Computed values

compound & space group & method & result \\
\hline
tetragonal CsNaPb2Br6 & P4/mmm & PET-OMat-S+D3(BJ) (machine-learned potential) & volume of the conventional unit cell 423.7 Å³; number of formula units Z 1; volume per atom 42.37 Å³ \\
monoclinic Nb8NiRu3 & C2/m & r2SCAN+rVV10 & unit cell volume (Z = 2) 390.7 Å³; volume per atom 16.28 Å³ \\
trigonal Cd2ZnS2Se & P3m1 & PET-MAD-S 1.6 (machine-learned potential) & unit-cell volume (6 atoms) 146.6 Å³ \\
tetragonal Nb3PdH3 & P4/mmm & r²SCAN & unit cell volume (7 atoms) 74.55 Å³ \\
monoclinic NbMo3Te8 & Pm & PBE+D3(BJ) & unit cell volume 292.6 Å³; number of atoms in the cell 12 \\
TaNb2W3 & P4/mmm & PBEsol & conventional cell volume 98.94 Å³; number of formula units Z 1 \\
orthorhombic ReW2MoSe8 & Imm2 & r2SCAN+D3(BJ) & unit cell volume (24 atoms) 491.5 Å³ \\
trigonal LaZrBiO6 & P312 & r²SCAN & unit cell volume (9 atoms) 137.2 Å³ \\